Computed values

r2SCAN predicts that Ra2PbTeO6 [R-3] has a ρ_calc of 8.74 g/cm^3, an E_compound − E_competing phases of -37 meV/atom and an E_coh per atom of 4.56 eV/atom.

vdW-DF-cx gives Pb4S3I2 [R-3m] a ρ_calc of 7.11 g/cm^3. In experiments on Pb4S3I2 (orthorhombic high-pressure phase, Pnma), the density is 7.564 g/cm³ (polycrystal, calculated from lattice parameters, X-ray).

r2SCAN+rVV10 predicts that (POBr3)2(Br2) [P-1] has a ρ_calc of 3.42 g/cm^3, an E_compound − E_competing phases of 42 meV/atom and an E_coh per atom of 2.73 eV/atom.

PBE gives Sr3Au3Sb4 [I-43d] a ρ_calc of 7.85 g/cm^3, an E_compound − E_competing phases of 121 meV/atom, an E_coh per atom of 3.16 eV/atom and a N(E_F) of 0.91 per eV per atom.